Q: What does DFT (r2SCAN) give for Nb2AlC MAX phase?
A: The root mean square electron velocity on the Fermi surface is 0.57 ×10⁶ m/s, the ω_log is 27 meV, the ħω̄_2 is 38 meV, the EPC constant λ × second moment of the phonon energy ⟨ω²⟩ is 500 meV², the phonon energy at 50% of the integrated e-ph coupling strength λ is 25 meV and the ħω_max is 80 meV.

Task: estimate the PBEsol with spin–orbit coupling result for Sr2PdAu3Al4 (space group P-4m2).
Answer: root mean square electron velocity on the Fermi surface 0.55 ×10⁶ m/s, ω_log 9.3 meV, ħω̄_2 16 meV, EPC constant λ × second moment of the phonon energy ⟨ω²⟩ 130 meV², phonon energy at 50% of the integrated e-ph coupling strength λ 8.4 meV and ħω_max 36 meV